compound & theory & remark & result \\
\hline
C2/m BaBiO$_3$(111)/P$\bar{4}$m2 InGaSb$_2$(112) [zincblende (110)] interface & r²SCAN+rVV10 with HSE06 band edges & - & valence-band offset (BaBiO$_3$ minus InGaSb$_2$) -1.01 eV; conduction-band offset (BaBiO$_3$ minus InGaSb$_2$) -0.536 eV \\
Fm-3m CaF2(110) on P31c Si3N4(10-10) & r²SCAN+rVV10 with HSE06 band edges & - & valence-band offset (CaF$_2$ minus Si$_3$N$_4$) -3.47 eV; conduction-band offset (CaF$_2$ minus Si$_3$N$_4$) -0.118 eV \\
C2/m As$_2$Te$_3$(001)/P$\bar{4}$m2 Si$_3$Ge(110) [diamond structure (100)] interface & r²SCAN+rVV10 with HSE06 band edges & - & valence-band offset (As$_2$Te$_3$ minus Si$_3$Ge) 0.45 eV; conduction-band offset (As$_2$Te$_3$ minus Si$_3$Ge) 0.29 eV \\
F$\bar{4}$3m BP(110)/P4$_2$/mnm NiF$_2$(100) interface & r²SCAN+rVV10 with HSE06 band edges & - & valence-band offset (BP minus NiF$_2$) 3.37 eV; conduction-band offset (BP minus NiF$_2$) -0.67 eV \\
P6$_3$/mmc YCuO$_2$(10$\bar{1}$0)/Pmc2$_1$ InGaN$_2$(110) [wurtzite (10-10)] interface & r²SCAN+rVV10 with HSE06 band edges & - & valence-band offset (YCuO$_2$ minus InGaN$_2$) -0.125 eV; conduction-band offset (YCuO$_2$ minus InGaN$_2$) 2.21 eV \\
P4$_2$/mnm SnO$_2$(100)/Fd$\bar{3}$m MgAl$_2$O$_4$(110) interface & r²SCAN+rVV10 with HSE06 band edges & - & valence-band offset (SnO$_2$ minus MgAl$_2$O$_4$) -0.64 eV; conduction-band offset (SnO$_2$ minus MgAl$_2$O$_4$) -5.06 eV \\
Fm$\bar{3}$m MgS(100)/Pm$\bar{3}$m BaSnO$_3$(100) interface & r²SCAN+rVV10 with HSE06 band edges & - & valence-band offset (MgS minus BaSnO$_3$) 0.832 eV; conduction-band offset (MgS minus BaSnO$_3$) 2.08 eV \\
Pca2$_1$ PtGeSe(010)/P4$_2$/ncm AuBr(001) interface & r²SCAN+rVV10 with HSE06 band edges & - & valence-band offset (PtGeSe minus AuBr) 0.434 eV; conduction-band offset (PtGeSe minus AuBr) -1.17 eV \\
Immm Li2PdO2(011) on P42/mnm SnO2(101) & r²SCAN+rVV10 with HSE06 band edges & - & valence-band offset (Li$_2$PdO$_2$ minus SnO$_2$) 1.26 eV; conduction-band offset (Li$_2$PdO$_2$ minus SnO$_2$) 1.66 eV \\
Pnma CaSc$_2$O$_4$(100)/P$\bar{3}$m1 ZrSe$_2$(0001) interface, coincidence cell 2 & r²SCAN+rVV10 with HSE06 band edges & - & valence-band offset (CaSc$_2$O$_4$ minus ZrSe$_2$) -0.348 eV; conduction-band offset (CaSc$_2$O$_4$ minus ZrSe$_2$) 4.00 eV \\
P2/c InNbO$_4$(010)/C2/c Ta$_2$O$_5$(111) interface & r²SCAN+rVV10 with HSE06 band edges & - & valence-band offset (InNbO$_4$ minus Ta$_2$O$_5$) -0.275 eV; conduction-band offset (InNbO$_4$ minus Ta$_2$O$_5$) -0.0929 eV \\
R$\bar{3}$m Ba$_3$Nb$_2$O$_8$(0001)/Fm$\bar{3}$m CdF$_2$(111) interface & r²SCAN+rVV10 with HSE06 band edges & - & valence-band offset (Ba$_3$Nb$_2$O$_8$ minus CdF$_2$) 1.75 eV; conduction-band offset (Ba$_3$Nb$_2$O$_8$ minus CdF$_2$) 2.72 eV \\
P$\bar{4}$m2 InGaSb$_2$(100) [zincblende (110)]/R$\bar{3}$c LaAlO$_3$(10$\bar{1}$4) interface & r²SCAN+rVV10 with HSE06 band edges & - & valence-band offset (InGaSb$_2$ minus LaAlO$_3$) 3.77 eV; conduction-band offset (InGaSb$_2$ minus LaAlO$_3$) -1.36 eV \\
C2/m Al2O3(100) on F-43m CdS(100) & r²SCAN+rVV10 with HSE06 band edges & - & valence-band offset (Al$_2$O$_3$ minus CdS) -1.86 eV; conduction-band offset (Al$_2$O$_3$ minus CdS) 2.67 eV \\
F-43m GaAs(111)B on F-43m GaP(111)A, fit 4 & r²SCAN+rVV10 with HSE06 band edges & not checked against measurements & valence-band offset (GaAs minus GaP) 0.62 eV \\
P2/c ScNbO$_4$(110)/F$\bar{4}$3m CdS(110) interface & r²SCAN+rVV10 with HSE06 band edges & - & valence-band offset (ScNbO$_4$ minus CdS) -1.71 eV; conduction-band offset (ScNbO$_4$ minus CdS) 1.31 eV \\
Fm$\bar{3}$m K$_2$SnCl$_6$(111)/R$\bar{3}$m RbTmS$_2$(0001) interface & r²SCAN+rVV10 with HSE06 band edges & 4f levels left out & valence-band offset (K$_2$SnCl$_6$ minus RbTmS$_2$) -3.19 eV; conduction-band offset (K$_2$SnCl$_6$ minus RbTmS$_2$) -2.67 eV \\
C2/c PrNbO4(010) on R-3c NaNO3(10-11) & r²SCAN+rVV10 with HSE06 band edges & 4f levels left out & valence-band offset (PrNbO$_4$ minus NaNO$_3$) 0.294 eV; conduction-band offset (PrNbO$_4$ minus NaNO$_3$) 0.402 eV \\
Pnma Sb$_2$S$_3$(101)/R$\bar{3}$m KYS$_2$(10$\bar{1}$1) interface & r²SCAN+rVV10 with HSE06 band edges & - & valence-band offset (Sb$_2$S$_3$ minus KYS$_2$) 0.612 eV; conduction-band offset (Sb$_2$S$_3$ minus KYS$_2$) -0.855 eV \\
F-43m CuI(110) on P42/mnm GeO2(100) & r²SCAN+rVV10 with HSE06 band edges & - & valence-band offset (CuI minus GeO$_2$) 3.40 eV; conduction-band offset (CuI minus GeO$_2$) 2.20 eV \\
C2/c SrAl$_4$O$_7$(100)/P312 SrGeTeO$_6$(11$\bar{2}$0) interface & r²SCAN+rVV10 with HSE06 band edges & - & valence-band offset (SrAl$_4$O$_7$ minus SrGeTeO$_6$) 1.76 eV; conduction-band offset (SrAl$_4$O$_7$ minus SrGeTeO$_6$) 2.10 eV \\
Pm-3m LaAlO3(110) on Fm-3m SrO(100) & r²SCAN+rVV10 with HSE06 band edges & - & valence-band offset (LaAlO$_3$ minus SrO) -0.74 eV; conduction-band offset (LaAlO$_3$ minus SrO) -0.65 eV \\
Ibam Na3AgO2(110) on Fm-3m GeTe(100) & r²SCAN+rVV10 with HSE06 band edges & - & valence-band offset (Na$_3$AgO$_2$ minus GeTe) -0.72 eV; conduction-band offset (Na$_3$AgO$_2$ minus GeTe) 1.30 eV \\
F$\bar{4}$3m BAs(110)/Fd$\bar{3}$m MgAl$_2$O$_4$(110) interface & r²SCAN+rVV10 with HSE06 band edges & - & valence-band offset (BAs minus MgAl$_2$O$_4$) 4.29 eV; conduction-band offset (BAs minus MgAl$_2$O$_4$) -1.23 eV \\